Computed values

Task: estimate the r2SCAN result for TaW (Fd-3m, no. 227).
Answer: partial DOS of Ta 5d states at EF per eV and Ta atom 0.76 and partial DOS of W 5d states at EF per eV and W atom 0.47

Task: estimate the r2SCAN result for MgIr3In2 (P4/mmm, no. 123).
Answer: formation energy per atom -0.26 eV atom⁻¹

Q: What does LDA give for D022-Mn3Ga (uniaxial [001] strain of +2%, laterally clamped)?
A: The total magnetic moment per atom is 0.47 μB per atom.
In experiments on unstrained Mn3Ga (D022, I4/mmm), the saturation moment per atom is 0.26 μB.

Task: estimate the rVV10 result for a 2D sheet of Si2Te2I (P-1, no. 2) (1 ML).
Answer: cleaving energy 0.26 J m-2

Q: What does r2SCAN+SOC give for electrons in LiLa4CuO8 (Cmmm) (remark: The undoped crystal's own electrons and holes change the coefficient by 10 μV/K or more up to 10¹⁸ per cm³ at 900 K, and the second set's often at heavier doping and lower temperature too. Those values hang on the gap, and on giving electrons and holes the same relaxation time. r2SCAN usually makes a gap too narrow. HSE06 gives these bands a gap of 2.64 eV)?
A: The thermoelectric power at 600 K and a carrier density of 1e+18 cm⁻³ is -729 uV/K, the thermoelectric power at 600 K and a carrier density of 1e+19 cm⁻³ is -531 uV/K, the thermoelectric power at 600 K and a carrier density of 1e+20 cm⁻³ is -332 uV/K and the thermoelectric power at 600 K and a carrier density of 1e+21 cm⁻³ is -136 uV/K.

Q: What does r2SCAN+U give for Ti3VO8 (C222, no. 21)?
A: The convex hull distance ΔE_hull is 107 meV atom⁻¹ and the density is 3.90 g/cm³.

Q: What does r2SCAN give for La4Ag3Au (Pm, no. 6)?
A: The average Bader volume of La is 26.1 Å³, the average Bader volume of Ag is 29.9 Å³ and the average Bader volume of Au is 32.7 Å³.

Task: estimate the HSE06 result for chalcopyrite MgSnAs2.
Answer: calculated band-gap energy 1.30 eV

Q: What does r2SCAN give for the (111) surface of α-RuP4 (P21/c) (ending in P over 2 P, P and 2 Ru)?
A: The Δz of surface P (positive away from the slab center) is 0.01 Å.

Q: What does PET-MAD-S 1.6 (machine-learned potential) give for Ag3AsSe4 (P-43m, no. 215)?
A: The polycrystalline P-wave velocity is 3.341 km/s, the polycrystalline shear wave velocity is 1.418 km/s and the Debye temperature derived from elastic moduli is 160.6 K.

Task: estimate the the study of a defect (r2SCAN, against HSE06's band edges) result for O vacancy in Ta2O5 (C2/m).
Answer: ΔEf of the defect at midgap under optimal growth conditions for its formation 0.74 eV

Q: What does r2SCAN+rVV10 give for Ca2TeBr2 (P-3m1)?
A: The calculated direct band gap with SOC is 3.47 eV.

Task: estimate the r2SCAN+rVV10 result for ErAs(100) on top of AlAs(100) (remark: this method failed a lab check: work of separation).
Answer: W_sep 1.36 J m-2

Q: What does r2SCAN give for the (210) surface of Ca2B6O11 (P4bm)?
A: The surface formation energy is 0.68 J m-2.

Q: What does HSE06 give for NiInF6 (P-1, no. 2)?
A: The ε∞ is 2.66, the refraction index is 1.63, the optical birefringence is 0.100, the reflectance R (hν < Eg) is 0.057 and the electronic polarisability is 8.39 Å³ per formula unit.

Q: What does r2SCAN give for CaY4Mg3Al4Hf4O24 (I-4)?
A: The mean atomic volume is 12.1 Å³ per atom.

Task: estimate the r2SCAN result for FrPtAtO6 (P312, no. 149).
Answer: magnitude of the O quadrupole coupling constant 9.17 MHz and highest O NQR frequency 2.59 MHz

Q: What does r2SCAN give for O substituting for N in HfTiN2 (R-3m) (1 in 14)?
A: The lattice parameter a is 3.120 Å, the unit cell dimension c is 15.14 Å, the mean distance between the dopant and its 6 nearest neighbours is 2.294 Å and the ΔV/V (per-atom volumes) is 0.246 %.

Task: estimate the r2SCAN and r2SCAN+rVV10 result for YInS2 (R3m, no. 160).
Answer: largest linear electro-optic coefficient 14.3 pm/V, maximum electro-optic figure of merit n³r 363 pm/V and maximum n³r/ε with ε along the applied field 7.38 pm/V

Task: estimate the r2SCAN result for the (0001) surface of CoTa3Se6 (P6322).
Answer: surface formation energy 0.43 J m-2

Task: estimate the r2SCAN+U result for Pb2YNpO6 (P21/c, no. 14).
Answer: number of electrons in occupied 6s states per Pb atom 1.8, DOS-weighted average of E − E_VBM over occupied Pb 6s states -6.26 eV, number of electrons in occupied 6p states per Pb atom 0.9, DOS-weighted average of E − E_VBM over occupied Pb 6p states -3.47 eV, number of electrons in occupied 4d states per Y atom 1.2 and DOS-weighted average of E − E_VBM over occupied Y 4d states -3.57 eV

Task: estimate the r2SCAN result for defect chalcopyrite mercury gallium selenide (uniaxially strained by +1% along [001]).
Answer: mean ε_trans -0.398 %

Q: What does r2SCAN give for CaAuAl (P21/m, no. 11)?
A: The plasma energy is 3.36 eV, the Fermi velocity vF (rms) is 4.33 ×10⁵ m/s, the bulk resistivity × electron mean free path is 20.7 ×10⁻¹⁶ Ω m², the minimum plasma frequency is 2.24 eV, the largest intraband plasma frequency is 4.35 eV and the ρ0λ along the best axis is 12.2 ×10⁻¹⁶ Ω m².

Task: estimate the r2SCAN with HSE06's opening result for amorphous SiO2/largely crystalline HfO2 with an oxide layer of 75% Al and 25% Ba (remark: a learned potential made the glass).
Answer: calculated slab band gap 4.964 eV